Computed values

Q: What does r²SCAN give for LaSc(BH4)6 (Fm-3)?
A: The unit cell volume is 1344 Å³, the number of atoms in the cell is 128 and the volume per atom is 10.50 Å³.